Simulation summary

CaO6Pb2Sr (space group P4/mmm) was studied in PBE, where its cell volume V equals 160.8 Å³ and its number of formula units Z equals 1.

HfO4Sn (space group P-4m2) was studied in LDA, where its cell volume V (Z = 1) equals 65.58 Å³.